Simulation summary

[DFT (r2SCAN)] AuRhO2 [P63/mmc], temperature: 300: four-phonon scattering fraction for heat-carrying modes at 300 K from the Boltzmann transport equation with r2SCAN = 11 %, phonon MFP at 50% of cumulative κL at 300 K from the Boltzmann transport equation with r2SCAN = 133.7 nm
[DFT-PBEsol] HgZnSe2 [P3m1], on the lattice of HgZnS2: min. optical phonon freq. at Γ (imag. as negative) = -25.41 1/cm
[DFT (r2SCAN)] Ag3Ni2O4 [P63/mmc, #194]: E_form = -0.7 eV atom⁻¹
[DFT-PBE] Li6BN3 [R-3c]: volume per atom = 8 Å3/atom
[DFT (r2SCAN)] NaRhF6 [I-4m2]: density = 3.40 g/cm³, decomposition energy ΔEd (compound minus competing phases) = 61 meV per atom, E_coh per atom = 3.41 eV atom⁻¹
[HSE06+D3] ZrBr4 [P2/c]: calculated electronic band gap = 3.8 eV
[r²SCAN+rVV10] ZnMn3Te4 [I-42m, #121]: density = 5.09 g/cm³, E_coh per atom = 3.29 eV atom⁻¹
[r²SCAN+rVV10] Bi2NBr2F [Pm, #6]: magnetic moment per atom = 0.0 μB per atom